Simulation summary

formula; symmetry; system; functional; remark; result
NdTeSe2; Cmcm, #63; -; optB86b-vdW; -; "sliding energy barrier 3.16 meV/Å²; barrier height for layer gliding (at the higher-barrier gap where there are two) 3.16 meV/Å²"
Mo2GaC MAX phase; -; -; r²SCAN; -; g(E_F) 0.54 per eV per atom
rhombohedral Ni3C; -; -; r²SCAN; -; "total e–ph coupling constant 0.36; partial λ of the lowest three phonon branches relative to λ_tot 30 %; superconducting T_c 0.15 K; T_c (anisotropic) 0.17 K; critical temperature T_c estimated with McMillan's equation 0.16 K; T_c^AD 0.16 K"
Rb2MgSnSe4; I-4, #82; -; r2SCAN+D3(BJ)-ATM; -; "mean electronic dielectric constant ε_∞ 4.407; n_∞ (orientational average) 2.099; birefringence n_∥ − n_⊥ relative to the optic axis -0.078"
SrNiSi4O10; P4/ncc, #130; -; HSE06; -; calculated bandgap 3.65 eV
AgCuSnTe3; P21/m, #11; -; r2SCAN+rVV10; -; "modulus of rigidity (G) 11.6 GPa; E 31.8 GPa; Poisson's ratio σ 0.37; crystal density 7.15 g/cm^3; incompressibility K 33.9 GPa; universal elastic anisotropy (A_U) 13"
BaLaAgSe3; Cmcm; (001) surface, ending in half a plane of BaAgSe over Se, from the bulk band edges; HSE06; -; conduction band minimum below the vacuum level 2.95 eV
CsNaMoCl6; P312, #149; ε_biax = -1.2% in the (0001) plane; TASK; doubtful: the run may have ended in a false, metastable or unconverged electronic or spin state; "DOS within ~0.2 eV of E_F 0.814 states/eV per atom; spin polarization near E_F 100 %; max. atomic spin moment m_s 1.913 μB"
ScVO4; Cmcm, #63; -; r²SCAN; -; "effective mass of holes in the a direction 0.97 mₑ; m_h* (∥ b) 4.6 mₑ; hole effective mass along [001] 32 mₑ"
MgBr2; P-3m1, #164; -; r2SCAN+rVV10; -; "1D u_rms(Mg) at 0 K 0.062 Å; 1D u_rms(Br) at 0 K 0.048 Å"
YPuO2Te; I4mm, #107; -; r²SCAN; -; "Pu local moment 4.29 μB; Te local moment -0.03 μB"
La4SiAs2S; P2/m; -; r2SCAN+rVV10; -; "La 5d partial density of states at the Fermi level per eV per La atom 0.12; La 4f partial density of states at the Fermi level per eV per La atom 0.024; Si 3p partial density of states at the Fermi level per eV per Si atom 0.29; As 4s partial density of states at the Fermi level per eV per As atom 0.001; As 4p partial density of states at the Fermi level per eV per As atom 0.068; S 3p partial density of states at the Fermi level per eV per S atom 0.009"
orthorhombic perovskite-type yttrium orthoaluminate (100)–aluminum(111) interface; -; -; r2SCAN+rVV10 with HSE06 band edges; -; Schottky barrier Φ_n 2.79 eV
rhombohedral bismuth(01-12)/orthorhombic zinc silicon nitride (010) interface; -; -; r2SCAN+rVV10; this method failed a lab check: work of separation; interfacial work of separation 0.57 J m-2
non-crystalline Se0.85Si0.15; -; -; r2SCAN with HSE06's shift; a learned potential made the glass; n at 1550 nm 2.357
IrPTe; Pmn21; (010) surface, 14.7 Å film; LDA; doubtful: it includes the strain energy of another functional's geometry; surface energy σ 1.64 J m-2